Calculated properties

Q: What does SOGGA give for Na2CuAs [Cmcm]?
A: The cell volume (16 atoms) is 326.0 Å³.

Task: estimate the GGA-PBEsol result for AlBPSb [P3m1, trigonal].
Answer: cell volume V (4 atoms) 77.03 Å³